With DFT (PBE), we obtain for GdPdSn in P-62m a unit cell volume (Z = 3) of 202.7 Å³.